DFT results

Crystal & Symmetry & Theory & Result \\
\hline
Cd$_2$Fe$_3$Si & R-3m, no. 166 & PBEsol+DMFT & electronic heat capacity coefficient 166.38 mJ/(mol K²) \\
SrCdOS & P6$_3$mc, no. 186 & r2SCAN meta-GGA & C$_V$ at 50 K 29.2 J/(mol K); C$_V$ at 100 K 55.6 J/(mol K); C$_V$ at 200 K 81.2 J/(mol K); C$_V$ at 298 K 90.0 J/(mol K); C$_V$ at 600 K 97.2 J/(mol K); C$_V$ at 1000 K 98.8 J/(mol K) \\
Sc$_3$Ru$_3$Ge$_2$Si & P-62m, no. 189 & r2SCAN meta-GGA & energy above hull (E$_{hull}$) 0.0 meV per atom; cohesive energy of the solid 5.78 eV atom⁻¹; density of states at the Fermi level 0.24 per eV per atom; bare electronic specific heat coefficient γ 5.13 mJ/(mol K²); density ρ 7.17 g/cm3 \\
La$_3$Rh$_7$B$_2$ & I4/mmm, no. 139 & r2SCAN meta-GGA & energy above hull (E$_{hull}$) 72 meV per atom; cohesive energy of the solid 5.86 eV atom⁻¹; density of states at the Fermi level 0.68 per eV per atom; bare electronic specific heat coefficient γ 19.2 mJ/(mol K²); density ρ 9.47 g/cm3 \\